Calculated properties

Within r2SCAN+U, ushkovite (MgFe₂(PO₄)₂(OH)₂·8H₂O) is found to have a formation energy relative to the convex hull of 0.0 meV/atom and a ρ of 2.39 g cm⁻³. Experimentally, MgFe2(PO4)2(OH)2·8H2O (P-1) has a density of 2.38 g/cm³ (ushkovite, single crystal, measured specific gravity). Ca6Pb2NCl (Fm-3m) was studied in r2SCAN+rVV10, where its formation energy relative to the convex hull equals 4 meV/atom, its cohesive energy per atom equals 3.74 eV per atom, its ρ equals 4.50 g cm⁻³ and its formation energy per atom including spin-orbit coupling equals -1.185 eV per atom. Within r2SCAN+U, K₂LiVF₆ (No. 225) is found to have a formation energy relative to the convex hull of 0.0 meV/atom and a ρ of 3.26 g cm⁻³. Li₆NiH₈ (No. 225) was studied in DFT-r2SCAN, where its formation energy relative to the convex hull equals 22 meV/atom, its cohesive energy per atom equals 2.57 eV per atom and its ρ equals 1.48 g cm⁻³. Tl2SrPuSe4 (P2/m) was studied in r2SCAN+rVV10, where its formation energy relative to the convex hull equals 34 meV/atom, its cohesive energy per atom equals 4.01 eV per atom, its ρ equals 7.24 g cm⁻³ and its formation energy per atom including spin-orbit coupling equals -1.330 eV per atom. C14H13N5O2S (P-1) was studied in r2SCAN+rVV10, where its formation energy relative to the convex hull equals 316 meV/atom, its cohesive energy per atom equals 4.91 eV per atom and its ρ equals 1.54 g cm⁻³. Within DFT-r2SCAN, K₂ZnSn (No. 63) is found to have a formation energy relative to the convex hull of 0.0 meV/atom, a cohesive energy per atom of 1.86 eV per atom, a ρ of 3.07 g cm⁻³ and a formation energy per atom including spin-orbit coupling of -0.252 eV per atom. Ba₄RhI₅ (No. 12) was studied in r2SCAN+rVV10, where its formation energy relative to the convex hull equals 83 meV/atom, its cohesive energy per atom equals 3.76 eV per atom, its ρ equals 4.73 g cm⁻³ and its formation energy per atom including spin-orbit coupling equals -1.547 eV per atom. Within DFT-r2SCAN, BaPd₄O₈ (No. 166) is found to have a formation energy relative to the convex hull of 83 meV/atom, a cohesive energy per atom of 4.04 eV per atom and a ρ of 5.41 g cm⁻³. Within r2SCAN+U, beta-CoO₂H is found to have a formation energy relative to the convex hull of 8 meV/atom and a ρ of 5.03 g cm⁻³. Measurements on it find a density of 4.6 g/cm³. Within r2SCAN+U, Ba₂FeScO₆ (No. 225) is found to have a formation energy relative to the convex hull of 10 meV/atom and a ρ of 6.09 g cm⁻³. La₆Cu₂Sn₇ (No. 12) was studied in DFT-r2SCAN, where its formation energy relative to the convex hull equals 9 meV/atom, its cohesive energy per atom equals 4.40 eV per atom, its ρ equals 6.98 g cm⁻³ and its formation energy per atom including spin-orbit coupling equals -0.790 eV per atom. Within r2SCAN+rVV10, BaSb₂F₁₂ (No. 2) is found to have a formation energy relative to the convex hull of 0.0 meV/atom, a cohesive energy per atom of 4.17 eV per atom, a ρ of 4.86 g cm⁻³ and a formation energy per atom including spin-orbit coupling of -2.931 eV per atom. LaCeO2Se (P3m1) was studied in DFT-r2SCAN, where its formation energy relative to the convex hull equals 1 meV/atom, its cohesive energy per atom equals 6.58 eV per atom and its ρ equals 6.35 g cm⁻³. MoP₂O₇ (No. 15) was studied in r2SCAN+U, where its formation energy relative to the convex hull equals 14 meV/atom and its ρ equals 3.57 g cm⁻³. Ca₃FeRhO₆ (No. 167) was studied in r2SCAN+U, where its formation energy relative to the convex hull equals 10 meV/atom and its ρ equals 4.79 g cm⁻³. Within r2SCAN+rVV10, AgGa₅Te₈ (No. 5) is found to have a formation energy relative to the convex hull of 0.0 meV/atom, a cohesive energy per atom of 3.10 eV per atom, a ρ of 5.71 g cm⁻³ and a formation energy per atom including spin-orbit coupling of -0.352 eV per atom. Within r2SCAN+rVV10, ReH2Br6 (P21/c) is found to have a formation energy relative to the convex hull of 21 meV/atom, a cohesive energy per atom of 2.71 eV per atom, a ρ of 5.05 g cm⁻³ and a formation energy per atom including spin-orbit coupling of -0.305 eV per atom. In₂S₃ (No. 12) was studied in DFT-r2SCAN, where its formation energy relative to the convex hull equals 32 meV/atom, its cohesive energy per atom equals 3.47 eV per atom and its ρ equals 4.66 g cm⁻³. In experiments on In2S3 (I41/amd), the cohesive energy is 3.45 eV per atom (heats of formation). In experiments on In2S3 (β, I41/amd), the density is 4.613 g/cm³ (single crystal). KMnP (No. 129) was studied in DFT-r2SCAN, where its formation energy relative to the convex hull equals 0.0 meV/atom, its cohesive energy per atom equals 3.19 eV per atom and its ρ equals 3.04 g cm⁻³. C₁₈H₈S₆ (No. 14) was studied in r2SCAN+rVV10, where its formation energy relative to the convex hull equals 227 meV/atom, its cohesive energy per atom equals 5.35 eV per atom and its ρ equals 1.75 g cm⁻³. β-V₂O₅ was studied in r2SCAN+rVV10, where its formation energy relative to the convex hull equals 16 meV/atom, its cohesive energy per atom equals 5.94 eV per atom and its ρ equals 3.87 g cm⁻³. In the lab, V2O5 (Pmmn) shows a cohesive energy of 5.68 eV per atom (atomization enthalpy at 298 K, from measured heats, thermochemical cycle). In the lab, V2O5 (rhombic, Pmmn) shows a density of 3.357 g/cm³ (291 K). Within DFT-r2SCAN, Nd2(CN2)S2 (C2/m) (remark: 4f levels left out) is found to have a formation energy relative to the convex hull of 0.0 meV/atom and a ρ of 4.85 g cm⁻³. Within DFT-r2SCAN, SrTcO₄F (No. 12) is found to have a formation energy relative to the convex hull of 80 meV/atom, a cohesive energy per atom of 5.27 eV per atom and a ρ of 3.34 g cm⁻³. Li7VAs4 (C2/c) was studied in DFT-r2SCAN, where its formation energy relative to the convex hull equals 0.0 meV/atom, its cohesive energy per atom equals 3.04 eV per atom and its ρ equals 3.10 g cm⁻³. TlAgCeCl₆ (No. 163) was studied in r2SCAN+rVV10, where its formation energy relative to the convex hull equals 47 meV/atom, its cohesive energy per atom equals 3.65 eV per atom, its ρ equals 3.99 g cm⁻³ and its formation energy per atom including spin-orbit coupling equals -1.664 eV per atom. PuH₂Cl₈ (No. 2) was studied in r2SCAN+rVV10, where its formation energy relative to the convex hull equals 117 meV/atom, its cohesive energy per atom equals 2.84 eV per atom, its ρ equals 3.23 g cm⁻³ and its formation energy per atom including spin-orbit coupling equals -1.163 eV per atom. Cs₂RbSnF₆ (No. 166) was studied in DFT-r2SCAN, where its formation energy relative to the convex hull equals 69 meV/atom, its cohesive energy per atom equals 3.89 eV per atom, its ρ equals 4.12 g cm⁻³ and its formation energy per atom including spin-orbit coupling equals -2.825 eV per atom. Within DFT-r2SCAN, LiCaP₃O₉ (No. 2) is found to have a formation energy relative to the convex hull of 0.0 meV/atom, a cohesive energy per atom of 5.44 eV per atom and a ρ of 2.84 g cm⁻³. Within DFT-r2SCAN, Rb₂Np₃HfO₁₂ (No. 166) is found to have a formation energy relative to the convex hull of 36 meV/atom, a cohesive energy per atom of 6.07 eV per atom, a ρ of 6.41 g cm⁻³ and a formation energy per atom including spin-orbit coupling of -3.065 eV per atom. Within DFT-r2SCAN, Cs2TiP4O13 (P-1) is found to have a formation energy relative to the convex hull of 0.0 meV/atom, a cohesive energy per atom of 5.40 eV per atom and a ρ of 3.36 g cm⁻³. Within r2SCAN+U, Li₄FeP₆O₁₈ (No. 1) is found to have a formation energy relative to the convex hull of 52 meV/atom and a ρ of 2.52 g cm⁻³.